Computed values

* ZnSrF$_{4}$ [No. 88], vacant fluorine site: r2SCAN with HSE06 band edges (remark: further charges may be stable) 300 K emission peak width (FWHM) for capture of a VBM hole by the -1 charge state 0.89 eV